Calculated properties

Compound & Symmetry & Method & Result \\
\hline
BiCs2Li4Sb & Pmm2 & DFT (PBEsol) & unit-cell volume (Z = 1) 254.1 Å³ \\
Ge2N4SiZr & I-4 & DFT (r2SCAN) & unit-cell volume (16 atoms) 228.1 Å³ \\
ordered ScTe0.5Se0.5 & R3m & PET-OMAD-S (machine-learned potential) & unit-cell volume (hexagonal axes) 262.4 Å³; number of atoms in the cell 12; volume per atom 21.87 Å³ \\
AtIn & Fm-3m & DFT (r2SCAN) & unit-cell volume (Z = 4) 353.6 Å³ \\
PbTi5 & Cmmm & PET-OMat-S (machine-learned potential) & unit-cell volume 220.7 Å³; number of formula units Z 2; volume per atom 18.39 Å³ \\
Br2GeLa2 & P-3m1 & r2SCAN+rVV10 & unit-cell volume 166.4 Å³; number of formula units Z 1 \\
HfO6Pb2Zr & P4/mmm & DFT (PBEsol) & unit-cell volume 140.4 Å³; number of formula units Z 1 \\
CdHg3MgO5 & Cm & optPBE-vdW & unit-cell volume 280.5 Å³; number of atoms in the cell 20 \\
C2H4F7OSb & P21/c & r2SCAN+rVV10 & unit-cell volume 662.4 Å³; number of formula units Z 4; volume per atom 11.04 Å³ \\
Ca2H7Rh & Fm-3m & DFT (r2SCAN) & unit-cell volume 380.0 Å³; number of formula units Z 4 \\
AsCu3 & Pm-3m & AM05 & unit-cell volume (Z = 1) 92.46 Å³ \\
Ba2GeO6Si & Fm-3m & DFT (PBEsol) & unit-cell volume (40 atoms) 452.9 Å³ \\
CsMoO4Rb & P21/m & DFT (r2SCAN) & unit-cell volume 301.3 Å³; number of formula units Z 2 \\
BaCoO4Si & P63 & HSE06+D3 & unit-cell volume (42 atoms) 609.8 Å³; volume per atom 14.52 Å³ \\
Al4Ca2Pd3Pt3 & Cmmm & HSEsol & unit-cell volume (24 atoms) 415.2 Å³ \\
GaO6TaTi & P-421m & r2SCANh & unit-cell volume (18 atoms) 192.4 Å³; volume per atom 10.69 Å³ \\
Li9Y & R-3m & DFT (r2SCAN) & unit-cell volume (hexagonal axes, Z = 3) 695.4 Å³ \\
NiRh5 & P-3m1 & SevenNet-l3i5 (machine-learned potential) & unit-cell volume (6 atoms) 83.08 Å³ \\
PbS2Sr & P4/mmm & DFT (PBEsol) & unit-cell volume (4 atoms) 104.6 Å³; volume per atom 26.15 Å³ \\
AgCu3MgSc & R3m & PET-OMAD-S (machine-learned potential) & unit-cell volume (hexagonal axes) 274.1 Å³; number of atoms in the cell 18; volume per atom 15.23 Å³ \\
AsNb3 & Pm-3n & PET-OMat-S (machine-learned potential) & unit-cell volume 138.5 Å³; number of atoms in the cell 8 \\
NdMnReO6 & P21 & r2SCAN+U & unit-cell volume 239.2 Å³; number of atoms in the cell 18; volume per atom 13.29 Å³ \\
ordered In0.5Ga0.5S & P-6m2 & DFT (LDA) & unit-cell volume 182.7 Å³; number of atoms in the cell 8 \\
Li2O4PTl & I-42m & PET-MAD-S 1.6 (machine-learned potential) & unit-cell volume (16 atoms) 198.6 Å³; volume per atom 12.42 Å³ \\
KInCl3 & R3 & PET-MAD-S 1.6+D3(BJ) (machine-learned potential) & unit-cell volume (hexagonal axes, 30 atoms) 915.2 Å³; volume per atom 30.51 Å³ \\
Al7P5As2 & R3m & DFT (r2SCAN) & unit-cell volume (hexagonal axes) 890.3 Å³; number of atoms in the cell 42 \\
BeHg3STe3 & Pm & PET-OMat-S (machine-learned potential) & unit-cell volume 244.7 Å³; number of formula units Z 1 \\
CdPb3S3Se3Zn2 & Cm & DFT (r2SCAN) & unit-cell volume (24 atoms) 674.8 Å³ \\
Ga5V4O16(PO4)·H2O & P1 & DFT (r2SCAN) & unit-cell volume 541.9 Å³; number of formula units Z 1 \\
Cd2Hg8S5SeTe4 & Cm & DFT (PBEsol) & unit-cell volume 1036 Å³; number of atoms in the cell 40 \\
SSeZn2 & P-4m2 & PBE+D3(BJ) & unit-cell volume 84.03 Å³; number of formula units Z 1 \\
Cu2ZnSiS4 & Pmn21 & DFT (LDA) & unit-cell volume (16 atoms) 272.2 Å³; volume per atom 17.01 Å³ \\